Calculated properties

Within r²SCAN, Ca7CuPt2O12 [C2] is found to have a rms displacement at 298 K (Ca, a) of 0.082 Å, a rms displacement at 298 K (Ca, b) of 0.083 Å, a rms displacement at 298 K (Ca, c) of 0.080 Å, a rms displacement at 298 K (Cu, a) of 0.075 Å, a rms displacement at 298 K (Cu, b) of 0.097 Å and a rms displacement at 298 K (Cu, c) of 0.071 Å.

Within r²SCAN, AgCd2GaO4 [I-42m] (T = 300 K) is found to have a lattice thermal conductivity within one 100 nm grain (a) of 1.2 W/(m K), a lattice thermal conductivity within one 100 nm grain (b) of 1.2 W/(m K) and a lattice thermal conductivity within one 100 nm grain (c) of 1.0 W/(m K).

a (010)-oriented Pt3Pd2Ga surface [C2/m] (d_slab = 8.4 Å) was studied in HISS (remark: doubtful: it includes the strain energy of another functional's geometry), where its surface energy equals 1.8 J/m².

Ru2Al3 [I4/mmm] (-1.5% biaxial strain in the (110) plane) was studied in r²SCAN, where its strain normal to the (110) plane equals 0.885 %.

H_i in Cd2SeS [P3m1] was studied in DD-RSH-CAM, where its transition level above valence band (+1/0) equals 2.23 eV and its transition level below conduction band (+1/0) equals 0.02 eV.

Within r²SCAN, La4Ru2Zn3 [C2/m] is found to have a plasma frequency of 2.72 eV, a rms Fermi velocity of 3.11 ×10⁵ m/s, a resistivity times mean free path of 22.7 ×10⁻¹⁶ Ω m², a lowest plasma frequency of 2.07 eV, a highest plasma frequency of 3.48 eV and a resistivity times mean free path along best axis of 15.1 ×10⁻¹⁶ Ω m².

Rb4SrNp3O12 [Im-3m] was studied in HSE, where its calculated band gap equals 3.5 eV.

Within EAM (force field), TiAg2 [P6/mmm] is found to have a volume of 18 Å³ per atom.